Calculated properties

crystal & space group & method & result \\
\hline
C9H6N2O2S & P-1 & r2SCAN+rVV10 & DOS effective mass m$_d$* of the conduction band 5.7 m_e; effective density of states in the conduction band at 300 K 3.4e+20 per cm³; energy difference between the first and second conduction bands 0.22 eV; hole effective mass m$_p$* 5.3 m_e; density-of-states mass m$_d$* for holes 6.0 m_e; effective density of states for holes at T = 300 K 3.7e+20 per cm³ \\
C34H24N6O10Zn2 & P-1 & r2SCAN+rVV10 & DOS effective mass m$_d$* of the conduction band 7.1 m_e; effective density of states in the conduction band at 300 K 4.8e+20 per cm³; energy difference between the first and second conduction bands 0.28 eV; density-of-states mass m$_d$* for holes 13 m_e; effective density of states for holes at T = 300 K 1.2e+21 per cm³; energy separation between the two highest valence bands 0.07 eV \\
BaCaReN$_3$ & P6$_3$/mmc & r2SCAN & DOS effective mass m$_d$* of the conduction band 3.7 m_e; effective density of states in the conduction band at 300 K 1.8e+20 per cm³; energy difference between the first and second conduction bands 0.29 eV; hole effective mass m$_p$* 0.90 m_e; density-of-states mass m$_d$* for holes 7.3 m_e; effective density of states for holes at T = 300 K 5e+20 per cm³ \\
TlMnBrCl$_2$ & P4/mmm & r2SCAN+U+rVV10 & DOS effective mass m$_d$* of the conduction band 0.62 m_e; effective density of states in the conduction band at 300 K 1.2e+19 per cm³; energy distance to the next-lowest conduction band with the same spin orientation 0.42 eV; hole effective mass m$_p$* 2.2 m_e; density-of-states mass m$_d$* for holes 7.8 m_e; effective density of states for holes at T = 300 K 5.4e+20 per cm³ \\
SrSn$_2$Cl$_6$·5H$_2$O & C2/c & r2SCAN+rVV10 & DOS effective mass m$_d$* of the conduction band 3.9 m_e; effective density of states in the conduction band at 300 K 1.9e+20 per cm³; energy difference between the first and second conduction bands 0.06 eV; hole effective mass m$_p$* 6.5 m_e; density-of-states mass m$_d$* for holes 8.1 m_e; effective density of states for holes at T = 300 K 5.8e+20 per cm³ \\
LaBiSe$_3$ & Pnma & r2SCAN+rVV10 & DOS effective mass m$_d$* of the conduction band 1.8 m_e; effective density of states in the conduction band at 300 K 5.9e+19 per cm³; energy difference between the first and second conduction bands 0.00 eV; hole effective mass m$_p$* 0.76 m_e; density-of-states mass m$_d$* for holes 1.5 m_e; effective density of states for holes at T = 300 K 4.7e+19 per cm³ \\
NaLaTi2O6 & R3 & r2SCAN & DOS effective mass m$_d$* of the conduction band 3.1 m_e; effective density of states in the conduction band at 300 K 1.3e+20 per cm³; energy difference between the first and second conduction bands 0.00 eV; hole effective mass m$_p$* 2.6 m_e; density-of-states mass m$_d$* for holes 6.8 m_e; effective density of states for holes at T = 300 K 4.5e+20 per cm³ \\
Na$_2$NdBiS$_4$ & P2/m & r2SCAN & DOS effective mass m$_d$* of the conduction band 0.75 m_e; effective density of states in the conduction band at 300 K 1.6e+19 per cm³; energy difference between the first and second conduction bands 0.34 eV; hole effective mass m$_p$* 0.60 m_e; density-of-states mass m$_d$* for holes 0.78 m_e; effective density of states for holes at T = 300 K 1.7e+19 per cm³ \\